r²SCAN run on Li2SnTeO6 (#34) finished: CBM Sn(s) fraction = 13.9 %
r²SCAN+U run on TlBaCeBr6 (#163) finished: minimum cerium–bromine bond distance d_min = 2.93 Å, minimum barium–bromine bond distance d_min = 3.23 Å, minimum thallium–bromine bond distance d_min = 3.36 Å
PBEsol run on CoNiFe (#44) finished: lowest ω_opt(Γ) (< 0 if imaginary) = 153.8 cm^-1
HSE06 run on AgSn2BrCl4 (#12) finished: theoretical smallest valence-to-conduction band separation at the same k-point = 3.46 eV, theoretical band gap with SOC = 3.22 eV, theoretical minimum direct band gap with spin-orbit coupling = 3.39 eV
r²SCAN run on BaGeB2S6 (#1), T = 300 K finished: third-order anharmonic force in classically sampled thermal configurations as a percent of the harmonic force = 14, four-phonon percentage of the total scattering rate of heat-carrying phonons = 5, Wigner coherence term as a percentage of total κ_L = 3
r²SCAN run on PdCuAu2 (#123) finished: Pd 4d contribution to N(E_F) in states per eV per Pd atom = 0.21, Cu 3d contribution to N(E_F) in states per eV per Cu atom = 0.15, Au 5d contribution to N(E_F) in states per eV per Au atom = 0.098
r²SCAN+U run on RbLiUBr5 (C2/c) finished: average Rb Bader charge = 0.88 e, average Li Bader charge = 0.90 e, average U Bader charge = 2.04 e, average Br Bader charge = -0.76 e
r²SCAN run on Sc3Ag4Ge4 (Immm) finished: atomic volume = 19 Å^3/atom